Calculated properties

Task: estimate the DFT (r2SCAN) result for Y₁₀PtIn₃ (P6₃/mmc).
Answer: field gradient Vzz (In) -7.76 ×10²¹ V/m², field gradient's asymmetry (In) 0.88, quadrupole coupling size (In) 145 MHz and highest NQR line (In) 22.6 MHz

Q: What does DFT (r2SCAN) give for Y₄SiAsS₂ (P2/m)?
A: The field gradient Vzz (Si) is -0.26 ×10²¹ V/m², the field gradient's asymmetry (Si) is 0.94, the field gradient Vzz (As) is 1.89 ×10²¹ V/m², the field gradient's asymmetry (As) is 0.28, the quadrupole coupling size (As) is 14.2 MHz and the highest NQR line (As) is 7.20 MHz.

Q: What does DFT (r2SCAN) give for KEuP₄O₁₂ (P2₁)?
A: The field gradient Vzz (K) is 2.39 ×10²¹ V/m², the field gradient's asymmetry (K) is 0.70, the quadrupole coupling size (K) is 3.48 MHz and the highest NQR line (K) is 1.88 MHz.

Task: estimate the r2SCAN+rVV10 result for Na₃Tl₃MgCl₈ (R3̄m).
Answer: field gradient Vzz (Mg) 0.099 ×10²¹ V/m², field gradient's asymmetry (Mg) 0.00, quadrupole coupling size (Mg) 0.478 MHz and highest NQR line (Mg) 0.143 MHz

Task: estimate the r2SCAN+U result for Rb₄CuCd₃F₁₂ (I4/mmm).
Answer: field gradient Vzz (Rb) -2.06 ×10²¹ V/m², field gradient's asymmetry (Rb) 0.26, quadrupole coupling size (Rb) 6.64 MHz, highest NQR line (Rb) 3.36 MHz, field gradient Vzz (Cu) 30.3 ×10²¹ V/m² and field gradient's asymmetry (Cu) 0.00

Task: estimate the DFT (r2SCAN) result for PaCo2SiC (Cmcm).
Answer: field gradient Vzz (C) -0.85 ×10²¹ V/m² and field gradient's asymmetry (C) 0.24

Task: estimate the DFT (r2SCAN) result for RhRuTaO₆ (P4₂nm).
Answer: field gradient Vzz (Ta) -5.78 ×10²¹ V/m², field gradient's asymmetry (Ta) 0.81, quadrupole coupling size (Ta) 443 MHz and highest NQR line (Ta) 88.3 MHz

Q: What does DFT (r2SCAN) give for Ti₂CrGa (P4/mmm)?
A: The field gradient Vzz (Ti) is -0.54 ×10²¹ V/m², the field gradient's asymmetry (Ti) is 0.00, the quadrupole coupling size (Ti) is 3.25 MHz, the highest NQR line (Ti) is 0.696 MHz, the field gradient Vzz (Cr) is 4.73 ×10²¹ V/m² and the field gradient's asymmetry (Cr) is 0.00.